First-principles data

PdCa3Si3 in C2/m, spin-orbit: if heavy by r2SCAN with the coupling to phonons => linear specific heat coefficient γel (r2SCAN, incl. any SOC correction) 6.81 mJ/(mol K²)
Ga3Cu5Sc2 in Cmc2_1 by r2SCAN with the coupling to phonons => linear specific heat coefficient γel (r2SCAN, incl. any SOC correction) 7.92 mJ/(mol K²)
marcasite-type NiSb2 by Eliashberg theory (on r2SCAN's linear response, with PBEsol's spin-orbit correction) => linear specific heat coefficient γel (r2SCAN, incl. any SOC correction) 4.12 mJ/(mol K²), Tc (anisotropic Eliashberg, r2SCAN, any SOC correction included) 0.0 K, λ 0.28, isotropic Eliashberg Tc 0.0 K, electron–phonon coupling constant times mean square phonon energy (r2SCAN, including any spin–orbit correction) 77 meV², r2SCAN logarithmically averaged phonon energy ħω_log, with the spin-orbit coupling correction if any 13.4 meV
Ti2BN in Cmcm by r2SCAN with the coupling to phonons => linear specific heat coefficient γel (r2SCAN, incl. any SOC correction) 4.75 mJ/(mol K²)
Sr3Ni4Cu2P6 in Immm by r2SCAN with the coupling to phonons => linear specific heat coefficient γel (r2SCAN, incl. any SOC correction) 26.68 mJ/(mol K²)
AlRhCa in Pbcm by r2SCAN with the coupling to phonons => linear specific heat coefficient γel (r2SCAN, incl. any SOC correction) 6.91 mJ/(mol K²)
Ga3PdLa2 in Pmc2_1, spin-orbit: if heavy by r2SCAN with the coupling to phonons => linear specific heat coefficient γel (r2SCAN, incl. any SOC correction) 15.27 mJ/(mol K²)
Zr2Sc in P6/mmm, spin-orbit: if heavy by r2SCAN with the coupling to phonons => linear specific heat coefficient γel (r2SCAN, incl. any SOC correction) 15.02 mJ/(mol K²)